DFT results

* AlMnRu<sub>2</sub> in Fm-3m: r²SCAN cell volume 210.1 Å³, number of atoms in the cell 16, volume per atom 13.13 Å³
* Br<sub>8</sub>Ca<sub>5</sub>Hg<sub>3</sub>O<sub>4</sub> in Pm: r2SCAN+rVV10 unit-cell volume (Z = 1) 494.0 Å³
* CuIn5Te8 in P-42m: r2SCAN+rVV10 conventional cell volume (Z = 1) 478.8 Å³
* ordered AlP<sub>0.5</sub>As<sub>0.5</sub> in P3m1: r²SCAN cell volume V 86.58 Å³, number of atoms in the cell 4, volume per atom 21.65 Å³
* C<sub>2</sub>OS<sub>3</sub>Sc<sub>6</sub> in C2/m: r²SCAN unit cell volume 355.9 Å³, number of atoms in the cell 24
* Fe3Ir2PdNi6 in Pmm2: PBEsol unit cell volume (12 atoms) 140.3 Å³
* Ge<sub>3</sub>La<sub>3</sub>Sc in Pnma: r²SCAN volume of the conventional unit cell 1476 Å³, number of atoms in the cell 56
* Ni<sub>2</sub>Si<sub>2</sub>Y in I4/mmm: HSE06 unit cell volume (10 atoms) 147.5 Å³
* AsGa<sub>4</sub>Sb<sub>3</sub> in Cm: r2SCAN+D3(BJ)-ATM unit cell volume 430.8 Å³, number of formula units Z 2
* C<sub>14</sub>H<sub>18</sub>Fe in P-1: r2SCAN+rVV10 cell volume V (Z = 2) 535.9 Å³
* marcasite P<sub>2</sub>Ru: LDA unit cell volume (6 atoms) 85.32 Å³
* AuNiSn<sub>2</sub> in P-3m1: HSE06 cell volume (Z = 1) 77.70 Å³